{"formula": "BaBiO(BO3)", "sg": "C2/m", "xc": "r2SCAN meta-GGA", "electronic permittivity": 3.81, "ionic permittivity": 12.9, "refractive index": 1.95, "birefringence": 0.218, "reflectance below the gap": 0.104, "electronic polarisability [Å³ per formula unit]": 12.7}
{"formula": "MgSnO3 (magnesium metastannate)", "sg": "I4/mcm", "xc": "r2SCAN meta-GGA", "remark": "has imaginary modes", "electronic permittivity": 3.79, "refractive index": 1.95, "birefringence": 0.023, "reflectance below the gap": 0.103, "electronic polarisability [Å³ per formula unit]": 6.77, "highest polar longitudinal frequency [cm-1]": 963}
{"formula": "Ag4TiTe4", "sg": "I-42m", "xc": "r²SCAN and r²SCAN+rVV10", "electronic permittivity": 9.52, "ionic permittivity": 1.18, "refractive index": 3.08, "birefringence": 0.030, "reflectance below the gap": 0.260, "electronic polarisability [Å³ per formula unit]": 45.7}
{"formula": "Sr6ZnNb2O12", "sg": "C2/m", "xc": "HSE06 hybrid DFT", "electronic permittivity": 3.88, "refractive index": 1.97, "birefringence": 0.012, "reflectance below the gap": 0.107, "electronic polarisability [Å³ per formula unit]": 35.4}
{"formula": "NbVO4", "sg": "P21/c", "xc": "r²SCAN+U and HSE06", "electronic permittivity": 5.94, "ionic permittivity": 47.9, "refractive index": 2.44, "birefringence": 0.069, "reflectance below the gap": 0.175, "electronic polarisability [Å³ per formula unit]": 9.65}
{"formula": "MnSbSe2Br", "sg": "Pnma", "xc": "r²SCAN+rVV10 and PBEsol+U", "electronic permittivity": 10.2, "ionic permittivity": 17.0, "refractive index": 3.19, "birefringence": 0.623, "reflectance below the gap": 0.273, "electronic polarisability [Å³ per formula unit]": 22.6}
{"formula": "beta-Rb2CO3", "sg": "Pnma", "xc": "r2SCAN meta-GGA", "electronic permittivity": 2.30, "ionic permittivity": 4.13, "refractive index": 1.52, "birefringence": 0.100, "reflectance below the gap": 0.042, "electronic polarisability [Å³ per formula unit]": 8.01}
{"formula": "PrHo3S6", "sg": "P21/m", "xc": "HSE06 hybrid DFT", "electronic permittivity": 6.04, "refractive index": 2.46, "birefringence": 0.038, "reflectance below the gap": 0.178, "electronic polarisability [Å³ per formula unit]": 35.2}
{"formula": "LaMo(PO4)2", "sg": "P-3m1", "xc": "r²SCAN+U and HSE06", "remark": "has imaginary modes", "electronic permittivity": 3.17, "refractive index": 1.78, "birefringence": 0.031, "reflectance below the gap": 0.079, "electronic polarisability [Å³ per formula unit]": 16.2, "highest polar longitudinal frequency [cm-1]": 1176}
{"formula": "LiFeSiO4", "sg": "Pc", "xc": "r²SCAN+U and HSE06", "electronic permittivity": 2.98, "ionic permittivity": 3.04, "refractive index": 1.73, "birefringence": 0.180, "reflectance below the gap": 0.071, "electronic polarisability [Å³ per formula unit]": 7.87}
{"formula": "TaV2MoO6", "sg": "R3", "xc": "HSE06 hybrid DFT", "electronic permittivity": 6.49, "refractive index": 2.55, "birefringence": 0.081, "reflectance below the gap": 0.190, "electronic polarisability [Å³ per formula unit]": 17.4}
{"formula": "MgV3O8", "sg": "C2/c", "xc": "HSE06 hybrid DFT", "electronic permittivity": 4.01, "refractive index": 2.00, "birefringence": 0.061, "reflectance below the gap": 0.111, "electronic polarisability [Å³ per formula unit]": 17.8}
{"formula": "SnO(SO4)", "sg": "C2/c", "xc": "r2SCAN meta-GGA", "electronic permittivity": 2.90, "ionic permittivity": 4.96, "refractive index": 1.70, "birefringence": 0.071, "reflectance below the gap": 0.068, "electronic polarisability [Å³ per formula unit]": 8.55}
{"formula": "Cr2ZrO8", "sg": "P-3m1", "xc": "r²SCAN and r²SCAN+rVV10", "remark": "has imaginary modes", "electronic permittivity": 4.51, "ionic permittivity": 12.6, "refractive index": 2.12, "birefringence": 0.271, "reflectance below the gap": 0.129, "electronic polarisability [Å³ per formula unit]": 19.4}
{"formula": "CdC5ONH5Cl2", "sg": "C2/c", "xc": "HSE06 hybrid DFT", "electronic permittivity": 2.91, "refractive index": 1.71, "birefringence": 0.221, "reflectance below the gap": 0.068, "electronic polarisability [Å³ per formula unit]": 17.4}
{"formula": "KNiCl3 (potassium nickel trichloride)", "sg": "P63cm", "xc": "HSE06 hybrid DFT", "electronic permittivity": 2.88, "refractive index": 1.70, "birefringence": 0.101, "reflectance below the gap": 0.067, "electronic polarisability [Å³ per formula unit]": 11.1}